- GaSb: DFT (PBEsol) cell volume V 228.5 Å³, number of formula units Z 4
- Mg4La2PtLi (Amm2): AM05 cell volume V (16 atoms) 382.0 Å³
- CrW3Cu4Al4 (I4mm, #107): DFT (PBEsol) cell volume V (Z = 2) 326.3 Å³
- Na2MoF5 (P4/mmm): DFT-LDA (remark: not the ground state) cell volume V 122.2 Å³, number of atoms in the cell 8
- LuNbO4 (P2/c, #13): DFT (PBE) cell volume V (Z = 2) 142.7 Å³
- ScAgNiGa (P63mc): r2SCAN meta-GGA cell volume V 130.7 Å³, number of formula units Z 2, volume per atom 16.34 Å³
- NaLi2N (I-4m2, #119): MACE-MPA-0 (machine-learned potential) cell volume V 114.9 Å³, number of formula units Z 2
- Pd2CuZn (Fm-3m, #225): r2SCAN meta-GGA cell volume V 216.0 Å³, number of formula units Z 4
- ordered NaBr0.5Cl0.5O3 (P2_1, #4): r2SCAN meta-GGA cell volume V (20 atoms) 289.4 Å³, volume per atom 14.47 Å³
- Cl (I-43m, #217): PET-OMAD-S+D3(BJ) (machine-learned potential) cell volume V 649.1 Å³, number of atoms in the cell 16, volume per atom 40.57 Å³
- Y2Ga3N5 (I4/mmm, #139): DFT (PBE) cell volume V 246.3 Å³, number of formula units Z 2
- Al2ZnGeO6 (R3): rigid-ion Morse (force field) cell volume V (hexagonal axes) 269.9 Å³, number of atoms in the cell 30, volume per atom 8.996 Å³
- CsKCa2Bi2 (P4mm): PET-OMat-S (machine-learned potential) cell volume V 265.9 Å³, number of formula units Z 1, volume per atom 44.31 Å³
- BaMgPt2O6 (P6_3/mcm, #193): r2SCAN meta-GGA cell volume V 299.6 Å³, number of formula units Z 2
- MgCoNi3O8 (R-3m, #166): DFT (PBEsol) cell volume V (hexagonal axes) 390.5 Å³, number of atoms in the cell 39, volume per atom 10.01 Å³
- Hg6SeSTe4 (C2, #5): HSE06 hybrid DFT cell volume V (Z = 2) 771.5 Å³
- Rb3Sc(PO4)2 (P-3m1, #164): r2SCAN meta-GGA cell volume V (14 atoms) 212.9 Å³
- MnPd2 (Pnma): r2SCAN meta-GGA cell volume V 178.2 Å³, number of formula units Z 4
- Sn2Sb2O3F12 (R-3c, #167): HSE06+D3 cell volume V (hexagonal axes) 1491 Å³, number of formula units Z 6, volume per atom 13.08 Å³
- Y2FeZnC (P4/mmm, #123): r2SCAN meta-GGA cell volume V 89.30 Å³, number of formula units Z 1
- SrEuGa8 (C2/m, #12): MACE-MPA-0 (machine-learned potential) cell volume V (20 atoms) 426.7 Å³, volume per atom 21.34 Å³
- Y2OS2 (P2_1/c, #14): r2SCAN meta-GGA cell volume V (Z = 4) 386.3 Å³
- SrAg2SiS3Se (P1, #1): PET-MAD-S 1.6 (machine-learned potential) cell volume V 181.8 Å³, number of atoms in the cell 8
- ThSn2O6 (P-31m): r2SCANh cell volume V 124.2 Å³, number of atoms in the cell 9